Calculated properties

| Crystal | Symmetry | Case | observed | Functional | Calculated band gap [eV] |
|---|---|---|---|---|---|
| SrMg30CrO32 | P4/mmm | - | - | hybrid DFT (HSE06) | 2.43 |
| Ca2TeI2 | P-3m1, no. 164 | - | - | hybrid DFT (HSE06) | 3.34 |
| Ni3Sn-type Rh3Mo | - | - | - | DFT-LDA | 0.00 |
| AgFr5O2Te | P4/mmm, no. 123 | - | - | r2SCAN+rVV10 | 0.86 |
| GaIn2AlP3Sb | Pm, no. 6 | +1.6% biaxial strain in the (001) plane, other dimensions held | - | B3LYP | 1.39 |
| alpha-Li2O | - | - | band gap 8.0 eV (single crystal) | DD-r2SCANH | 8.83 |
| ZnY6Si2S14 | P3, no. 143 | - | - | hybrid DFT (HSE06) | 3.10 |
| InAl5As3Bi3 | P3m1 | - | - | DFT (r2SCAN) | 0.00 |
| YZrIrO6 | P-31c | - | - | hybrid DFT (HSE06) | 1.58 |
| YbIrO3 (ytterbium iridium oxide) | Cmcm, no. 63 | - | - | hybrid DFT (HSE06) | 1.78 |
| CdHg2Te2Se | Cmc21, no. 36 | - | - | r2SCAN+rVV10 | 0.00 |
| Y2FePt4Si3 (yttrium iron platinum silicide) | P-4m2, no. 115 | - | - | hybrid DFT (HSE06) | 0.00 |
| CoAu2Zn5 | I4/mmm | (100) surface, 5.9 Å film | - | HSEsol | 0.00 |
| Cs3KAu2P2 (cesium potassium gold phosphide) | Pm, no. 6 | - | - | hybrid DFT (HSE06) | 1.40 |
| C6H5FN2O4 | Pc, no. 7 | - | - | hybrid DFT (HSE06) | 4.63 |
| LiFeSe2O6 | I-42d, no. 122 | - | - | r2SCAN+U | 2.86 |
| InAl2Se3 (indium aluminum selenide) | C2/m, no. 12 | on the lattice of InAl2Te3 | - | HSE06+D3(BJ) | 1.80 |
| K4Ac3NpS8 (potassium actinium neptunium sulfide) | R-3m, no. 166 | - | - | hybrid DFT (HSE06) | 2.26 |
| Al3Sr3Ge2SbO14 | P321, no. 150 | - | - | hybrid DFT (HSE06) | 5.47 |
| Pd9Ni2Au intermetallic | P4/mmm, no. 123 | at 9 GPa | - | mBEEF | 0.00 |
| Sn5Te6 (tin telluride) | C2/m, no. 12 | (110) facet, 6.2 Å film | - | hybrid DFT (HSE06) | 0.00 |
| Sc2SiSe | Cmcm, no. 63 | - | - | DFT (r2SCAN) | 0.00 |
| rorisite (CaFCl) | P4/nmm, no. 129 | -1.2% biaxial strain in the (001) plane | - | evGW@r2SCAN | 10.22 |
| GeS2 | P3121, no. 152 | - | GeS2 (phase not stated): band gap 3.4 eV | WC | 1.42 |